Computed values

Formula  Symmetry  Method  Result
Ca3SiF10  #12  r²SCAN  conventional cell volume 831.0 Å³; number of atoms in the cell 56; volume per atom 14.84 Å³
dilithium imide  #62  HSE  unit cell volume 133.4 Å³; number of formula units Z 4; volume per atom 8.340 Å³
La7MnTa8O8N16  P1  HSE  cell volume (Z = 1) 528.8 Å³
fluorite-type platinum dialuminide  #225  SevenNet-l3i5 (machine-learned potential)  conventional cell volume (Z = 4) 210.2 Å³; volume per atom 17.52 Å³
Na2Mo6Se3S3  #147  r²SCAN+rVV10  unit cell volume 554.1 Å³; number of formula units Z 2
CsCl-type TiRu  -  r²SCAN-L  unit-cell volume (Z = 1) 29.13 Å³
Mo2CH  P-3m1  r²SCAN  conventional cell volume (4 atoms) 38.72 Å³
Y2AsSb  #194  r²SCAN  unit cell volume 220.4 Å³; number of formula units Z 2; volume per atom 27.55 Å³
SnSc4Te7  #164  DFT-LDA  unit-cell volume (Z = 1) 340.7 Å³
Mg3CdS4  #65  r²SCAN+rVV10  volume of the conventional unit cell 291.2 Å³; number of formula units Z 2; volume per atom 18.20 Å³
Ta2ReRu  #225  MS2  cell volume 250.9 Å³; number of atoms in the cell 16; volume per atom 15.68 Å³
As3Se4  #166  r²SCAN+rVV10  unit cell volume (hexagonal axes, 21 atoms) 477.1 Å³